DFT results

- SrLa2GeO6 in P21/c, spin-paired calculation: r2SCAN+U formation energy from the elements -3.12 eV atom⁻¹